DFT results

compound  space group  theory  net magnetic moment [μB per formula unit]
PaVO5  No. 15  DFT (r2SCAN)  0.00